At the DFT (PBEsol) level, TaTi5Fe2 in P-4m2 shows a unit cell volume (8 atoms) of 116.3 Å³.